Calculated properties

ScHf4Ir3Pt2Sn2Bi2Te (space group Imm2), gap: HSE06, wavelength: 365, period: 100, width: 30, height: 135
functional: r2SCAN with the gap of HSE06, with independent particles
film's refractive index n at 365 nm: 4.05
film's extinction coefficient k at 365 nm: 2.51

thorium(IV) selenide (space group Pnma), (100) slab, terminated by Se over Se
functional: r2SCAN+rVV10
outer atoms move out from slab middle (Se): -0.25 Å

CoMoO3(SeO3)·H2O (space group P-1)
functional: r2SCAN+U
energy above hull: 0.0 meV/atom
density: 4.26 g/cm³

amorphous B2Si2O7 on GaN
functional: r²SCAN
remark: a learned potential made the glass
insulator density: 1.89 g/cm³
insulator's optical permittivity: 2.02

CuNiS2 (space group Cmc2_1)
functional: r²SCAN
states at the Fermi level per eV per atom of its element (Cu 3d): 0.058
states at the Fermi level per eV per atom of its element (Ni 3d): 0.24
states at the Fermi level per eV per atom of its element (S 3p): 0.10

Rh5Sn3 (space group Cmmm), In substituting for Sn (8-fold site), 1 in 12
functional: r2SCAN+SOC
remark: doubtful: it includes the strain energy of another functional's geometry
substitution energy: 0.21 eV

Tl3Zr6N4 (space group P-6m2)
functional: r²SCAN
magnetic moment: 0.00 μB/atom

YbIrF7 (space group P2_1)
functional: r²SCAN
sizes of spin moments (with spin-orbit coupling, Yb): 0.84 μB
net spin moment (with spin-orbit coupling): 1.73 μB per formula unit

NaLiY2Te4 (space group P2/m)
functional: HSE
calculated band gap: 1.73 eV

Zr2Ni3AuAl2 (space group P3m1)
functional: r²SCAN
permittivity at 633 nm (ε1): 13
permittivity at 633 nm (ε2): 14

Sc3BiTe2 (space group I4/mmm)
functional: HSE03
calculated band gap: 0.00 eV

La3Pt4Ge4 (space group Immm)
functional: r²SCAN
nearest neighbours (Pt–Ge): 2.48 Å
nearest neighbours (La–Ge): 3.25 Å
nearest neighbours (La–Pt): 3.25 Å

Ac3ONSe2 (space group C2/m)
functional: r2SCAN+rVV10
formation energy: -2.53 eV/atom

Ti3V3Au2 (space group Pmm2)
functional: r²SCAN
resistivity times mean free path along worst axis: 28.9 ×10⁻¹⁶ Ω m²
spin polarisation of current: -17 %

Sr2RhIr3Ga4 (space group P-4m2)
functional: r²SCAN
states at Fermi level with spin-orbit coupling: 0.36 per eV per atom

Be2Si7S16 (space group I-42m), (110) surface
functional: r²SCAN
surface energy: 0.17 J/m2

RuCo3Ni3 (space group R3m)
functional: GGA-PBEsol
volume: 10.9 Å³/atom

HfZrO4 (space group I41/amd), (110) surface, 5.3 Å film
functional: HSE
surface ionization energy: 5.07 eV

Y3Al2InN6 (space group C2/m)
functional: PET-MAD-S 1.6 (machine-learned potential)
remark: without LO-TO splitting
highest zone-center phonon: 696 cm-1

CuAuAgIn (space group I-4m2)
functional: r2SCAN-L
density of states within about 0.2 eV of the Fermi level: 0.313 states/eV per atom
mean Fermi velocity: 11.38 10⁵ m/s

Bi2MgSnO6 (space group R3)
functional: r2SCAN shifted to the HSE06 gap
refractive index at 589 nm (across c): 2.32
refractive index at 589 nm (along c): 2.27

Cm2ReO5 (space group I4/m)
functional: r²SCAN
distance to the next valence band of its spin: 0.00 eV

cubic perovskite potassium metatantalate
functional: GW (G₀W₀@r2SCAN)
calculated band gap: 3.90 eV
measured: band gap = 3.5 eV (perovskite)

interface between IrMo and amorphous HfO2
functional: r²SCAN
remark: a learned potential made the glass; this method failed a lab check: effective work function on HfO₂
effective work function: 4.232 eV

Sr2Bi2O2Te3 (space group C2/m), 300 K
functional: r2SCAN+rVV10
lattice thermal conductivity (a): 0.90 W/(m K)
lattice thermal conductivity (b): 2.5 W/(m K)
lattice thermal conductivity (c): 1.1 W/(m K)

Ca3AgHf3F20 (space group P6_3/m)
functional: r²SCAN
field gradient Vzz (Hf): 10.7 ×10²¹ V/m²
field gradient's asymmetry (Hf): 0.56
quadrupole coupling size (Hf): 872 MHz
highest NQR line (Hf): 181 MHz

Mg2In3GaO8 (space group R-3m)
functional: PET-OMAD-S (machine-learned potential)
lowest optical phonon at the zone centre (negative if imaginary): 82.69 cm⁻¹
mean lattice thermal conductivity at 300 K: 15.45 W/(m K)
lattice thermal conductivity across the c axis at 300 K: 15.28 W/(m K)
lattice thermal conductivity along the c axis at 300 K: 15.79 W/(m K)
mean lattice thermal conductivity at 300 K with a single isotope of each element: 15.51 W/(m K)

Ca4Bi2O (space group I4/mmm), F(i)
functional: a hydrogen-like model (on r2SCAN+rVV10's band mass)
remark: a hydrogen-like estimate
defect's acceptor level, above the valence-band top: 0.01 eV
defect's deepest level, from the nearer band edge: 0.01 eV

marokite-type manganomanganic oxide
functional: r2SCAN+U
bulk over shear modulus: 2.40
longitudinal sound speed: 6.82 km/s
transverse sound speed: 3.53 km/s
mean sound speed: 3.95 km/s
Debye temperature: 542 K
minimum lattice thermal conductivity: 1.6 W/(m K)

NaLi2LaP2 (space group P-3m1)
functional: r²SCAN
volume: 19.2 Å³/atom

V2Nb2O7 (space group C2/m), constrained to the V2Ti2O7 lattice
functional: r²SCAN
mean distance to the nearest neighbour: 1.910 Å
mean distance from the Nb site to its 5 nearest neighbours: 1.958 Å

Ag2InGaSe4 (space group I-4)
functional: r2SCAN+rVV10
electron mass (in the ab plane): 0.097 m_e
electron mass (along c): 0.085 m_e